First-principles data

Formula; Space group; Method; Result
CuNiF4; Pc; r2SCAN+U shifted to the HSE06 gap; "RI (long-wavelength limit) 1.55; ε∞ 2.42; refractive index n (λ = 589 nm) 1.57; long-wavelength Δn 0.040; birefringence at 589 nm 0.043; νd 52"
Na6Po2O; P-3m1; r²SCAN; "principal EFG component Vzz at the Na site -1.99 ×10²¹ V/m²; EFG asymmetry (Na) 0.25; magnitude of CQ(Na) 5.00 MHz; highest NQR transition frequency for Na 2.52 MHz; principal EFG component Vzz at the Po site 3.75 ×10²¹ V/m²; EFG asymmetry (Po) 0.00"
In3Se2; R-3m; r2SCAN+rVV10; "spin polarization P of the electric current (P < 0 for minority spin) 0.00 %; rms electron velocity at the Fermi level 7.53 10⁵ m/s; lowest plasma frequency ωp along any direction 3.60 eV; resistivity × mean free path (ρλ) 27.6 10⁻¹⁶ Ω m²; best-axis resistivity scaling figure of merit ρ0 × λ 26.8 10⁻¹⁶ Ω m²; resistivity scaling figure of merit ρ0 × λ (worst axis) 29.2 10⁻¹⁶ Ω m²"
Tl5PaTe5; C2/m; r2SCAN+rVV10; "E_above_hull 66 meV atom⁻¹; E_coh per atom 3.31 eV/atom; mass density 7.53 g/cm^3; formation energy with SOC -0.439 eV/atom"
Zr2GaP; Cmcm; r²SCAN; E_form -1.1 eV/atom
Ti3Pd2In2; R-3m; r²SCAN; "In 5p orbital occupancy per atom 2.6; band center ε_5p − EF of occupied In states -3.07 eV"
SrAu2In4; Cmmm; r²SCAN; "principal EFG component Vzz at the Sr site 4.07 ×10²¹ V/m²; EFG asymmetry (Sr) 0.17; magnitude of CQ(Sr) 30.0 MHz; highest NQR transition frequency for Sr 4.99 MHz"
MgCu5Ga2; P4/mmm; r²SCAN; "average Bader charge of Mg 1.60 e; average Bader charge of Cu -0.29 e; average Bader charge of Ga -0.07 e"